Simulation summary

compound & symmetry & case & functional & minimum optical phonon frequency ω$_{min}$ at the Γ point (imaginary modes negative) [cm^-1] \\
\hline
GaAl$_3$P$_2$Sb$_2$ & P$\bar{4}$m2 & +1% uniaxial strain along [001] & r2SCAN & 58.19 \\